Computed values

orthorhombic CsLuCdS$_3$ (No. 63); SCAN; cell volume (Z = 4) 667.1 Å³; volume per atom 27.80 Å³
rhombohedral Ca$_3$GeS$_4$ (No. 160); HSE; cell volume (hexagonal axes, 24 atoms) 553.9 Å³
cubic MgTiRhAl (No. 216); PET-OMAD-S (machine-learned potential); cell volume 240.7 Å³; number of formula units Z 4; volume per atom 15.04 Å³
NbMoSn2S8 (Pmm2); PBE+D3(BJ); cell volume 244.9 Å³; number of formula units Z 1; volume per atom 20.41 Å³
tetragonal Ag$_6$HgGa (No. 123); r²SCAN; cell volume (8 atoms) 141.0 Å³
rhombohedral Cd$_5$S$_2$Se$_3$ (No. 160); PET-OMAD-S (machine-learned potential); cell volume (hexagonal axes) 802.0 Å³; number of formula units Z 3
orthorhombic NbBr$_2$Cl$_2$ (No. 71); r2SCAN+rVV10; cell volume 532.8 Å³; number of formula units Z 4
tetragonal Sc$_{16}$RuGa$_6$Al$_9$ (No. 139); r²SCAN; cell volume (64 atoms) 1199 Å³